DFT results

CrF6TlZn (#149) by r²SCAN+U → in-plane electron effective mass m*_ab 2.8 m_e, electron m* (∥ c) 2.1 m_e
As2CdGeRb (#2) by r²SCAN+rVV10 → electron effective mass at 16° from [01−1] 0.26 m_e, electron effective mass at 11° from [101] 0.52 m_e, electron effective mass at 18° from [1−10] 1.3 m_e
CsCuPuSe3 (Cmcm) by r²SCAN+rVV10 → electron effective mass along the a axis 4.2 m_e, electron m* (∥ c) 15 m_e
Au2In2Se3S (C2) by r²SCAN+rVV10 → electron effective mass at 10° from the normal to the bc plane 0.27 m_e, m_e*[010] 0.36 m_e, electron effective mass m_e* at 10° from c 1.4 m_e
AmO9Ra3Sc2 (#164) by r²SCAN → in-plane electron effective mass m*_ab 7.9 m_e, electron m* (∥ c) 6.5 m_e
NaO8S2Sc (#12) by r²SCAN → m_e*[010] 1.5 m_e, electron effective mass along the a axis 3.6 m_e
hexagonal CsNiF3 (P63/mmc) by r²SCAN+U → in-plane electron effective mass m*_ab 42 m_e, electron m* (∥ c) 20 m_e
Ba3Ho2O9W (#164) by r²SCAN → in-plane electron effective mass m*_ab 1.0 m_e, electron m* (∥ c) 1.6 m_e